Calculated properties

V3Cr3As2 [R32] was studied in r²SCAN, where its principal component of the electric field gradient at the vanadium site equals -1.27 ×10²¹ V/m², its (V_xx − V_yy)/V_zz at the V site equals 0.23, its size of the V NMR quadrupolar coupling C_Q equals 1.60 MHz, its highest V NQR frequency equals 0.341 MHz, its principal component of the electric field gradient at the chromium site equals -1.32 ×10²¹ V/m² and its (V_xx − V_yy)/V_zz at the Cr site equals 0.17.

cubic double perovskite Sr2MnWO6 [Fm-3m] was studied in r2SCAN+U, where its principal component of the electric field gradient at the strontium site equals 0.00 ×10²¹ V/m², its principal component of the electric field gradient at the manganese site equals -0.014 ×10²¹ V/m², its (V_xx − V_yy)/V_zz at the Mn site equals 0.00, its size of the Mn NMR quadrupolar coupling C_Q equals 0.110 MHz, its highest Mn NQR frequency equals 0.033 MHz and its principal component of the electric field gradient at the tungsten site equals -0.045 ×10²¹ V/m².

Within r2SCAN+U+rVV10, triclinic Ni(NO₃)₂·6H₂O [P1̄, No. 2] is found to have a principal component of the electric field gradient at the nickel site of 1.63 ×10²¹ V/m², a (V_xx − V_yy)/V_zz at the Ni site of 0.26, a size of the Ni NMR quadrupolar coupling C_Q of 6.40 MHz and a highest Ni NQR frequency of 3.23 MHz.

Within r²SCAN, orthorhombic H₂InRb [Cmcm, No. 63] is found to have a principal component of the electric field gradient at the rubidium site of 2.41 ×10²¹ V/m², a (V_xx − V_yy)/V_zz at the Rb site of 0.69, a size of the Rb NMR quadrupolar coupling C_Q of 7.77 MHz, a highest Rb NQR frequency of 4.18 MHz, a principal component of the electric field gradient at the indium site of 7.09 ×10²¹ V/m² and a (V_xx − V_yy)/V_zz at the In site of 0.06.